DFT-PBEsol run on NbCu3 in P4/mmm finished: lowest optical phonon frequency at Γ (imaginary shown as negative) = 131.3 cm^-1, mean coefficient of linear thermal expansion at T = 300 K = 11.76 10⁻⁶/K, macroscopic Grüneisen parameter at 300 K = 1.948, heat capacity C_p at 300 K = 97.68 J/(mol K), S_298.15 = 131.84 J/(mol K)
r²SCAN+rVV10 run on LaYSb in P4/nmm finished: ΔE_hull = 4 meV atom⁻¹, cohesive energy per atom = 4.83 eV atom⁻¹, density of states at the Fermi level = 0.74 per eV per atom, Sommerfeld constant without mass enhancement = 5.25 mJ/(mol K²), D_calc = 6.23 g/cm^3, formation enthalpy with spin-orbit coupling = -1.040 eV atom⁻¹
DFT-r2SCAN run on IrIn2 in Fm-3m finished: lowest optical phonon frequency at Γ (imaginary shown as negative) = 143.9 cm^-1, mean coefficient of linear thermal expansion at T = 300 K = 9.510 10⁻⁶/K, macroscopic Grüneisen parameter at 300 K = 1.811, heat capacity C_p at 300 K = 74.79 J/(mol K), S_298.15 = 124.23 J/(mol K)
DFT-r2SCAN run on LaPtSn2 in P21/m finished: ΔE_hull = 0.0 meV atom⁻¹, cohesive energy per atom = 4.98 eV atom⁻¹, density of states at the Fermi level = 0.36 per eV per atom, Sommerfeld constant without mass enhancement = 3.36 mJ/(mol K²), D_calc = 9.37 g/cm^3, formation enthalpy with spin-orbit coupling = -0.933 eV atom⁻¹
DFT-r2SCAN run on YbMgNiH4 in P213 finished: constant-volume heat capacity at 50 K = 27.3 J/(mol K), constant-volume heat capacity at 100 K = 49.0 J/(mol K), constant-volume heat capacity at 200 K = 76.3 J/(mol K), constant-volume heat capacity at 298 K = 97.3 J/(mol K), constant-volume heat capacity at 600 K = 137.2 J/(mol K), constant-volume heat capacity at 1000 K = 157.5 J/(mol K)
r²SCAN+rVV10 run on K2TlAs in Pbcm finished: ΔE_hull = 0.0 meV atom⁻¹, cohesive energy per atom = 2.25 eV atom⁻¹, density of states at the Fermi level = 0.15 per eV per atom, Sommerfeld constant without mass enhancement = 1.44 mJ/(mol K²), D_calc = 4.61 g/cm^3, formation enthalpy with spin-orbit coupling = -0.444 eV atom⁻¹
DFT-r2SCAN run on Y2Pd3Ga5 in Cmc21 finished: ΔE_hull = 33 meV atom⁻¹, cohesive energy per atom = 4.26 eV atom⁻¹, density of states at the Fermi level = 0.38 per eV per atom, Sommerfeld constant without mass enhancement = 9.1 mJ/(mol K²), D_calc = 7.83 g/cm^3
PBEsol+DMFT at 600 K with a fixed double counting run on CaCo2P2 in P-3m1 finished: relative DMFT spectral weight of the magnetic ions at the poorer gap edge (taken as 0 for no gap or a gap set by a wide band) = 0.00 %, electronic heat capacity coefficient by DMFT = 11.5 mJ/(mol K²)